DFT results

r²SCAN+U gives CoGaAlO4 [P4122] a conventional cell volume (28 atoms) of 276.6 Å³ and a volume per atom of 9.880 Å³.
r²SCAN+rVV10 gives C16H12FeN8 [C2/c, No. 15] a cell volume V of 1545 Å³ and a number of formula units Z of 4.
PET-OMat-S (machine-learned potential) gives BiAuTe2 [R-3m, No. 166] a conventional cell volume (hexagonal axes) of 488.1 Å³, a number of formula units Z of 3 and a volume per atom of 40.68 Å³.
MACE-MPA-0 (machine-learned potential) predicts that Hf2V2N3 [I4/mmm, No. 139] has a volume of the conventional unit cell (14 atoms) of 164.1 Å³.